Calculated properties

[r2SCAN+rVV10] CsTmS2 (R-3m): rms atomic displacement of cesium per Cartesian direction at 0 K = 0.045 Å, rms atomic displacement of thulium per Cartesian direction at 0 K = 0.034 Å, rms atomic displacement of sulfur per Cartesian direction at 0 K = 0.051 Å
[r2SCAN+U] Ba2CoSbO6 (I4/mmm): rms atomic displacement of barium per Cartesian direction at 0 K = 0.034 Å, rms atomic displacement of cobalt per Cartesian direction at 0 K = 0.041 Å, rms atomic displacement of antimony per Cartesian direction at 0 K = 0.028 Å, rms atomic displacement of oxygen per Cartesian direction at 0 K = 0.058 Å